formula & space group & method & remark & result \\
\hline
LiErSe2 & R-3m & GGA-PBEsol & - & volume of the unit cell (hexagonal axes) 262.7 Å³; number of formula units Z 3 \\
calcium metatantalate & P4/mmm, no. 123 & GGA-PBEsol & - & volume of the unit cell 120.8 Å³; number of atoms in the cell 9 \\
Fr2KYI6 & Fm-3m & LDA & - & unit cell volume (Z = 4) 1833 Å³; volume per atom 45.81 Å³ \\
Sr$_3$NiO$_4$ & Pm$\bar{3}$m, no. 221 & MACE-MPA-0 (machine-learned potential) & not the ground state & volume of the unit cell (Z = 1) 127.0 Å³; volume per atom 15.87 Å³ \\
KRb3Sr4Bi4 & I4mm & PET-OMat-S (machine-learned potential) & - & conventional cell volume 1167 Å³; number of formula units Z 2 \\
CaNb2O6 & P4/mmm & HSE & - & unit-cell volume (9 atoms) 119.3 Å³ \\
FeSe2 & C2/m & GGA-PBEsol & - & cell volume V (Z = 6) 297.6 Å³; volume per atom 16.54 Å³ \\
Sn3SiO5 & C2 & r²SCAN+rVV10 & - & unit-cell volume 2258 Å³; number of formula units Z 16; volume per atom 15.68 Å³ \\
HfZrIn & P4/nmm & HSE & - & unit-cell volume (6 atoms) 139.2 Å³ \\
WMoSe6 & Pmma & GGA-PBEsol & doubtful: it relaxed to a cell whose proportions differ from the given one's by over 8% & conventional cell volume 537.5 Å³; number of formula units Z 2 \\
In$_4$Se$_3$S & Pm, no. 6 & r²SCAN+D3(BJ) & - & unit-cell volume 231.4 Å³; number of formula units Z 1 \\
zincblende indium(III) phosphide & - & r²SCAN+rVV10 & - & volume of the unit cell 203.9 Å³; number of atoms in the cell 8; volume per atom 25.49 Å³ \\
palladium(II) fluoride & P2$_1$/c, no. 14 & HSE & - & conventional cell volume (6 atoms) 97.08 Å³ \\
CrIr3 & Pm-3m & r²SCAN & - & volume of the conventional unit cell 55.13 Å³; number of atoms in the cell 4 \\
C$_{11}$H$_{17}$FN$_8$O$_3$ & P$\bar{1}$, no. 2 & r²SCAN+rVV10 & - & volume of the conventional unit cell 691.2 Å³; number of atoms in the cell 80 \\
Ru2CrSn & Fm-3m & r²SCAN & - & cell volume V (Z = 4) 237.1 Å³ \\
SnPbSe$_2$ & P4/mmm, no. 123 & GGA-PBEsol & - & unit-cell volume (Z = 1) 109.8 Å³ \\
LiLuIn$_2$ & Fm$\bar{3}$m, no. 225 & r²SCAN & - & unit cell volume 361.3 Å³; number of formula units Z 4; volume per atom 22.58 Å³ \\
BaPbWO6 & P312 & r²SCAN & - & cell volume V 148.5 Å³; number of atoms in the cell 9 \\
BaFe$_2$Se$_4$ & I422, no. 97 & r²SCAN & - & cell volume 393.3 Å³; number of formula units Z 2 \\
HfSi$_3$O$_8$ & P2/m, no. 10 & revPBE & - & unit cell volume (Z = 1) 111.8 Å³ \\
Ho3Co3Ga & Cmcm & GGA-PBE & - & volume of the unit cell (Z = 4) 517.2 Å³ \\
ordered K$_2$PdTe$_{1.5}$Se$_{0.5}$ & Cm, no. 8 & HSE & - & unit cell volume (20 atoms) 652.0 Å³ \\
In$_2$SeS$_2$ & P$\bar{3}$m1, no. 164 & r²SCAN+rVV10 & - & unit-cell volume 118.1 Å³; number of formula units Z 1; volume per atom 23.63 Å³ \\